H₆LiLuRu in F4̄3m was studied in HSE06, where its calculated bandgap energy equals 4.14 eV.
Within r2SCAN+U, Co₂F₈Ge in P1̄ is found to have a single-crystal elastic constant C45 of 6.2 GPa, a single-crystal elastic constant C46 of 8.9 GPa and a single-crystal elastic constant C56 of -3.4 GPa.
BiMnPt₅ in P4/mmm was studied in r2SCAN, where its net spin moment equals 0.68 Bohr magnetons per atom.
Within r2SCAN+rVV10 with HSE06 band edges, N on S's site in 3R-MoSeS in R3m (in the growth that favours it most) is found to have a defect formation energy at the valence band maximum (q = 0) of 1.77 eV and a defect formation energy at the valence band maximum (q = -1) of 1.85 eV.